Computed values

compound	symmetry	functional	result
β-HgS	F-43m	r2SCAN	volume of the unit cell (Z = 4) 209.4 Å³
magnesium lead fluoride MgPbF6	R-3	SevenNet-l3i5 (machine-learned potential)	unit cell volume (hexagonal axes, Z = 3) 361.3 Å³; volume per atom 15.06 Å³
magnesium lead sulfide MgPbS2	P63mc	SCAN+rVV10	conventional cell volume (Z = 2) 202.5 Å³; volume per atom 25.32 Å³
Ga3AlZn4Ag4Te12	P1	PET-OMat-S (machine-learned potential)	cell volume 744.9 Å³; number of formula units Z 1
C10H16O4	P21	r²SCAN+rVV10	volume of the unit cell 475.8 Å³; number of atoms in the cell 60
tungsten molybdenum oxide WMo2O6	P42/mnm	r2SCAN	unit-cell volume 197.2 Å³; number of formula units Z 2; volume per atom 10.96 Å³
RuNiSi2	Pmn21	r²SCAN+rVV10	unit cell volume (Z = 2) 101.3 Å³
intermetallic BaMg2In	Cmcm	r2SCAN	unit cell volume (32 atoms) 1032 Å³
intermetallic Pt3AuPd2Cu6	I4mm	PBEsol	volume of the conventional unit cell 319.8 Å³; number of atoms in the cell 24; volume per atom 13.32 Å³
ZrNi2Be3	P6/mmm	r2SCAN	volume of the unit cell 67.14 Å³; number of atoms in the cell 6
hafnium zirconium tantalum silicide HfZr2TaSi4	Pmmm	PBE	unit cell volume 139.5 Å³; number of atoms in the cell 8
Pt12SiGe3	Cm	PET-OMat-S (machine-learned potential)	volume of the conventional unit cell 498.6 Å³; number of formula units Z 2; volume per atom 15.58 Å³